Calculations on MnZrGe [Pnma, No. 62] with r2SCAN meta-GGA yield a shear modulus of 85.5 GPa, a Young's modulus of 207 GPa, a Poisson ratio of 0.21, a density of 7.10 g/cm³, a hydrostatic bulk modulus of 121 GPa and a universal anisotropy index of 0.22.
With r2SCAN meta-GGA, we obtain for Fe<sub>3</sub>VTi<sub>2</sub> [P4/mmm, No. 123] a colour CIELAB (L*) of 75, a colour CIELAB (a*) of 2, a colour CIELAB (b*) of 1 and a colour CIELAB (C*) of 2.
Calculations on the (100) surface of Ag2HgSnSe2S2 [C2] (ending in Ag over Se, from the bulk band edges) with r²SCAN+rVV10 yield a surface electron affinity of 5.07 eV.
Calculations on Pt<sub>2</sub>NaSe<sub>3</sub> [P-3m1, No. 164] with r2SCAN meta-GGA yield an energy above hull of 0.0 meV/atom, a cohesive energy of 4.01 eV/atom, a density of 7.83 g/cm³ and a formation energy with spin-orbit coupling of -0.655 eV/atom.
With r²SCAN+rVV10 with HSE06 band edges, we obtain for ThCl<sub>4</sub>(100) covered by hexagonal C(0001) (remark: this method failed a lab check: a barrier's change between two metals on one substrate) an electron barrier of 0.567 eV and a hole barrier of 4.51 eV.
With r2SCAN meta-GGA, we obtain for ZnNb<sub>4</sub>C<sub>2</sub> [Cmcm, No. 63] a calculated band gap of 0.00 eV.
Calculations on hole-type charge carriers in AuI [P4<sub>2</sub>/ncm, No. 138] with r²SCAN + SOC yield a Seebeck coefficient at 300 K (doping 1e+18 per cm³) of 407 μV/K, a Seebeck coefficient at 300 K (doping 1e+19 per cm³) of 216 μV/K, a Seebeck coefficient at 300 K (doping 1e+20 per cm³) of 73 μV/K and a Seebeck coefficient at 300 K (doping 1e+21 per cm³) of 58 μV/K.
With r²SCAN+rVV10, we obtain for TaTi<sub>4</sub>C<sub>4</sub> [I4/m, No. 87] a density of 6.82 g/cm³, an energy above competing phases of 56 meV/atom, a cohesive energy of 7.46 eV/atom and a states at Fermi level of 0.42 per eV per atom.
With r²SCAN+rVV10, we obtain for SnSiS<sub>3</sub> [P2<sub>1</sub>/c, No. 14] a volume of 24.1 Å³/atom.
Calculations on Mg5Ag6Zn [Immm] with r2SCAN meta-GGA yield a formation energy of -0.18 eV/atom.
With r2SCAN meta-GGA, we obtain for ThV2O6(SeO3) [Pbcm] an electrons per atom (filled shells, Th 6d) of 1.3, a band centre from the valence band top (filled shells, Th 6d) of -3.52 eV, an electrons per atom (filled shells, Th 5f) of 0.5, a band centre from the valence band top (filled shells, Th 5f) of -2.32 eV, an electrons per atom (filled shells, V 3d) of 2.9 and a band centre from the valence band top (filled shells, V 3d) of -3.52 eV.
Calculations on CoCd<sub>2</sub>BaF<sub>8</sub> [P2/m, No. 10] with r²SCAN+U yield a magnetic moment of 0.25 μB/atom.